derived from r²SCAN and from the RPA on the volume (on r²SCAN's orbitals) run on chalcopyrite GaAgTe2 finished: contraction due to the RPA correction = 1.5 %